DFT results

Formula & Space group & Functional & Result \\
\hline
α-dicesium molybdate & Pnma, orthorhombic & r²SCAN & band center of the strongest IR absorption 830 cm⁻¹; intensity of the strongest IR band 818 km/mol; total infrared intensity 2738 km/mol; highest LO frequency of the IR-active modes 908 cm⁻¹ \\
WSiO$_4$ & I4$_1$/a, tetragonal & r²SCAN+U & heat of formation -2.3 eV atom⁻¹ \\
Ba6PdAs2N & P21/c & HSE06 & calculated bandgap energy 0.1 eV \\
TaWAl6 & P4/mmm & r²SCAN & single-crystal elastic constant C11 231 GPa; single-crystal elastic constant C12 144 GPa; single-crystal elastic constant C13 76.4 GPa; single-crystal elastic constant C33 300 GPa; single-crystal elastic constant C44 115 GPa; single-crystal elastic constant C66 150 GPa \\